Computed values

| compound | space group | system | theory | lowest zone-center optical phonon frequency (negative if imaginary) [cm⁻¹] |
|---|---|---|---|---|
| PtPd2Cd | P4/mmm | - | PET-OMAD-S (machine-learned potential) | 121.2 |
| cubic Pd$_3$In | No. 221 | +1% [001] uniaxial strain | LDA | 125.9 |